Crystal	Symmetry	Functional	Result
MnCo4Al5	P4/mmm	r2SCAN meta-GGA	Mn RMS displacement per axis at 298 K 0.063 Å; Co RMS displacement per axis at 298 K 0.059 Å; Al RMS displacement per axis at 298 K 0.063 Å
Na4PbO4	P-1	r2SCAN meta-GGA	Na RMS displacement per axis at 298 K 0.117 Å; Pb RMS displacement per axis at 298 K 0.091 Å; O RMS displacement per axis at 298 K 0.113 Å
Rb2S	Pnma	r2SCAN+rVV10	Rb RMS displacement per axis at 298 K 0.174 Å; S RMS displacement per axis at 298 K 0.161 Å
La3PdO6	R-3	r2SCAN meta-GGA	La RMS displacement per axis at 298 K 0.071 Å; Pd RMS displacement per axis at 298 K 0.064 Å; O RMS displacement per axis at 298 K 0.087 Å